Crystal & Space group & System & Theory & Remark & Result \\
\hline
Y2Co2RhSi & C2/m & - & GGA-PBEsol & - & cell volume per atom 15 Å³/atom \\
Hf3ZrS5Te3 & P3m1 & neutral tellurium-on-sulfur antisite (site 1 of 5), 48-atom cell, from the pure elements & r²SCAN-L & doubtful: it includes the strain energy of another functional's geometry & defect formation energy 1.4 eV \\
NbIr & P4/mmm & +1.6% biaxial strain in the (110) plane & PET-OMAD-S (machine-learned potential) & - & minimum optical phonon frequency ω_min at the Γ point (imaginary modes negative) 141.0 cm⁻¹ \\
CoNi14Rh & Amm2 & - & r²SCAN & - & ρλ product along the least favorable axis 9.90 ×10⁻¹⁶ Ω m²; transport spin polarization Pt 50 % \\
C14H26AuF6N10Ni2O4P & P-1 & - & r²SCAN+rVV10 & - & average Bader volume of H 5.3 Å^3; average Bader volume of F 14.3 Å^3 \\
ZnGa2GeO6 & R3 & - & r²SCAN & - & G 100 GPa; modulus of elasticity 263 GPa \\
lithium superoxide & Pbca & - & r²SCAN & - & bulk modulus 44 GPa \\
CsNpI6 & R-3m & - & r²SCAN+U & - & E_form -1.1 eV atom⁻¹ \\
Pt4AgPdGe2 & Cm & - & HSE12s+SOC & - & calculated bandgap energy 0.0 eV \\
La3CuAu2 & Cmmm & - & r²SCAN & - & unscreened Drude plasma frequency ħω_p 4.96 eV; lowest principal unscreened plasma frequency 4.76 eV; lowest volume plasmon energy Ep 11.09 eV; −ε1/ε2 at 633 nm 0.18; solar absorptance of an opaque sample 39 %; visible light transmittance of a 10 nm film 31 % \\
Sc2VTe4 & Cm & at 300 K & r²SCAN+rVV10 & - & κ_lat 4.3 W/mK; lattice thermal conductivity κ_pure of isotopically pure material 4.4 W/mK; κL at 100 nm grain size 2.7 W/mK; lattice thermal diffusivity αL 3.0 mm²/s; constant-volume volumetric heat capacity ρc_v 1.44 MJ/(m³ K); heat-capacity-weighted anharmonic linewidth (% of frequency) 1.2 \\
BaIr2PdGa4 & R-3m & neutral gallium vacancy (13-fold site), 32-atom cell & LDA & - & DOS near EF (about ±0.4 eV) 0.448 states/eV per atom \\
C6H8B2O4 & P-1 & - & rVV10 & - & calculated bandgap energy 3.2 eV \\
V2CrCoIr2Al2 & P-4m2 & - & r²SCAN & - & main component Vzz of the EFG tensor at V -1.18 ×10²¹ V/m²; V quadrupolar asymmetry parameter ηQ 0.54; absolute value of the nuclear quadrupole coupling constant of vanadium 1.49 MHz; highest ν_NQR(V) 0.309 MHz; main component Vzz of the EFG tensor at Cr -0.56 ×10²¹ V/m²; Cr quadrupolar asymmetry parameter ηQ 0.00 \\
Zn2TeSe & R3m & - & r²SCAN+rVV10 and r²SCAN & - & mean energy of the longitudinal polar phonons 28 meV \\
RbBe4P3 & P4/mmm & - & r²SCAN & - & occupation n_4p per Rb atom 6.0; rubidium 4p band centre (filled states only, valence band top at zero) -11.70 eV; occupation n_3p per P atom 3.8; phosphorus 3p band centre (filled states only, valence band top at zero) -3.02 eV \\
KMgTlF4 & I4mm & - & GGA-PBEsol & without LO-TO splitting & highest phonon wavenumber at q = 0 (without LO–TO splitting) 455 cm⁻¹ \\
Ti10Sn3Sb3 & P-62m & - & GGA-PBEsol & - & ρ 6.76 g/cm^3; E_hull (compound itself excluded from the hull) 16 meV atom⁻¹; N(EF) 1.00 per eV per atom \\
Fm-3m LaMg3(100)/Pa-3 PtP2(100) junction & - & - & r²SCAN+rVV10 & this method failed a lab check: work of separation & separation work 2.57 J/m2 \\
CaMgGa2Al & I-4m2 & (100) surface, 10.6 Å film & r²SCAN+rVV10 & - & calculated bandgap energy 0.0 eV \\
Lu2S2Te & Immm & - & GGA-PBEsol & - & hole eff. mass (directional harmonic avg.) 0.292 mₑ; Hill shear modulus 28.23 GPa; aggregate Young's modulus Y (VRH) 71.49 GPa; Hill-averaged Poisson ratio 0.266; aggregate compressional wave velocity VP 3.663 km/s \\
Ba2TiSe4 & Pnma & - & r²SCAN+rVV10 & - & electron effective mass along the a axis 1.0 mₑ; me* along b 1.5 mₑ; effective electron mass in the c direction 2.1 mₑ \\
MgTaNbO6 & P2_12_12 & - & r²SCAN & - & highest LO frequency of the IR-active modes 911 cm⁻¹ \\
Cs2PdI6 & Fm-3m & - & r²SCAN+rVV10 & - & bulk modulus 15 GPa \\